Calculated properties

At the derived from the RPA on a second structure type (on r2SCAN's orbitals) level, wurtzite LiCl shows a magnitude of the RPA total-energy difference relative to the rocksalt (B1) phase of 3 meV per atom.